GaKPo2 (I4/mcm) | GGA-PBEsol | conventional cell volume 530.6 Å³ | number of atoms in the cell 16 | volume per atom 33.16 Å³
MoWNbTa (F-43m) | GGA-PBEsol | conventional cell volume 262.6 Å³ | number of formula units Z 4 | volume per atom 16.41 Å³
rock-salt NaCl (Fm-3m) | GGA-PBE | conventional cell volume (Z = 4) 186.0 Å³
Co4NbTa (P-6m2) | PET-OMat-S (machine-learned potential) | conventional cell volume 151.8 Å³ | number of formula units Z 2 | volume per atom 12.65 Å³
Ni5CrMg2B2 (P4/mbm) | GGA-PBE | conventional cell volume (20 atoms) 224.0 Å³ | volume per atom 11.20 Å³
β-cobalt monoaluminide | r²SCAN | conventional cell volume 22.72 Å³ | number of formula units Z 1
2H-indium monoarsenide | GGA-PBE | conventional cell volume 118.6 Å³ | number of formula units Z 2
Nb2CSe2 (P-3m1) | r²SCAN+D3(BJ) | conventional cell volume (5 atoms) 85.98 Å³
Si (Pm-3m) | r²SCAN | conventional cell volume (1 atom) 16.17 Å³ | volume per atom 16.17 Å³
BaInSiH (P3m1) | SCAN | conventional cell volume 93.48 Å³ | number of atoms in the cell 4
Co4ZrHf2Si4 (Immm) | MACE-MPA-0 (machine-learned potential) | conventional cell volume 310.4 Å³ | number of formula units Z 2
NiAs-type aluminium arsenide | HSE12s | conventional cell volume 71.15 Å³ | number of atoms in the cell 4